{"compound": "La3ONS2", "space_group": "C2/m", "system": "holes", "method": "HSE06 + SOC", "Seebeck coefficient at 600 K (doping 1e+18 per cm³) [μV/K]": 783, "Seebeck coefficient at 600 K (doping 1e+19 per cm³) [μV/K]": 584, "Seebeck coefficient at 600 K (doping 1e+20 per cm³) [μV/K]": 386, "Seebeck coefficient at 600 K (doping 1e+21 per cm³) [μV/K]": 188}
{"compound": "rhombohedral Sr₃Nb₂O₈ (strontium niobium oxide)", "space_group": "#166", "system": "conduction electrons", "method": "r²SCAN + SOC", "Seebeck coefficient at 600 K (doping 1e+18 per cm³) [μV/K]": -483, "Seebeck coefficient at 600 K (doping 1e+19 per cm³) [μV/K]": -288, "Seebeck coefficient at 600 K (doping 1e+20 per cm³) [μV/K]": -118, "Seebeck coefficient at 600 K (doping 1e+21 per cm³) [μV/K]": -70}
{"compound": "rock-salt germanium selenide", "system": "conduction electrons", "method": "r²SCAN + SOC", "remark": "The undoped crystal's own electrons and holes change the coefficient by 10 μV/K or more up to 10¹⁹ per cm³ at 300 K, up to 10¹⁹ at 600 K and up to 10²⁰ at 900 K, and the second set's often at heavier doping and lower temperature too. Those values, of which some even have their sign reversed, hang on the gap, and on giving electrons and holes the same relaxation time. r2SCAN usually makes a gap too narrow. HSE06 gives these bands a gap of 0.14 eV", "Seebeck coefficient at 600 K (doping 1e+18 per cm³) [μV/K]": 27, "Seebeck coefficient at 600 K (doping 1e+19 per cm³) [μV/K]": -102, "Seebeck coefficient at 600 K (doping 1e+20 per cm³) [μV/K]": -193, "Seebeck coefficient at 600 K (doping 1e+21 per cm³) [μV/K]": -116}
{"compound": "monoclinic AgZnGaS₃ (silver zinc gallium sulfide)", "space_group": "#8", "system": "conduction electrons", "method": "r²SCAN + SOC", "Seebeck coefficient at 600 K (doping 1e+18 per cm³) [μV/K]": -377, "Seebeck coefficient at 600 K (doping 1e+19 per cm³) [μV/K]": -190, "Seebeck coefficient at 600 K (doping 1e+20 per cm³) [μV/K]": -63}
{"compound": "BaBi4O6Br2", "space_group": "I4/mmm", "system": "electrons", "method": "HSE06 + SOC", "Seebeck coefficient at 600 K (doping 1e+18 per cm³) [μV/K]": -82, "Seebeck coefficient at 600 K (doping 1e+19 per cm³) [μV/K]": -93, "Seebeck coefficient at 600 K (doping 1e+20 per cm³) [μV/K]": -98}
{"compound": "cubic Nd₃InC (neodymium indium carbide)", "space_group": "#221", "system": "holes", "method": "r²SCAN + SOC", "remark": "The undoped crystal's own electrons and holes change the coefficient by 10 μV/K or more up to 10²¹ per cm³ at 300 K, up to 10²¹ at 600 K and up to 10²¹ at 900 K, and the second set's often at heavier doping and lower temperature too. Those values hang on the overlap, and on giving electrons and holes the same relaxation time. r2SCAN can close a real gap. In the DFT code and without spin-orbit coupling, HSE06 gives these bands no gap", "Seebeck coefficient at 600 K (doping 1e+18 per cm³) [μV/K]": 25, "Seebeck coefficient at 600 K (doping 1e+19 per cm³) [μV/K]": 26, "Seebeck coefficient at 600 K (doping 1e+20 per cm³) [μV/K]": 31, "Seebeck coefficient at 600 K (doping 1e+21 per cm³) [μV/K]": 65}
{"compound": "trigonal CaAl₂Si₂ (calcium aluminum silicide)", "space_group": "#164", "system": "holes", "method": "r²SCAN + SOC", "remark": "The undoped crystal's own electrons and holes change the coefficient by 10 μV/K or more up to 10²⁰ per cm³ at 300 K, up to 10²⁰ at 600 K and up to 10²¹ at 900 K, and the second set's often at heavier doping and lower temperature too. Those values, of which some even have their sign reversed, hang on the overlap, and on giving electrons and holes the same relaxation time. r2SCAN can close a real gap. HSE06 gives these bands no gap", "Seebeck coefficient at 600 K (doping 1e+18 per cm³) [μV/K]": -34, "Seebeck coefficient at 600 K (doping 1e+19 per cm³) [μV/K]": -33, "Seebeck coefficient at 600 K (doping 1e+20 per cm³) [μV/K]": -22, "Seebeck coefficient at 600 K (doping 1e+21 per cm³) [μV/K]": 48}
{"compound": "trigonal Hf₂CN₄", "space_group": "#164", "system": "holes", "method": "r²SCAN + SOC", "Seebeck coefficient at 600 K (doping 1e+18 per cm³) [μV/K]": 706, "Seebeck coefficient at 600 K (doping 1e+19 per cm³) [μV/K]": 508, "Seebeck coefficient at 600 K (doping 1e+20 per cm³) [μV/K]": 310, "Seebeck coefficient at 600 K (doping 1e+21 per cm³) [μV/K]": 128}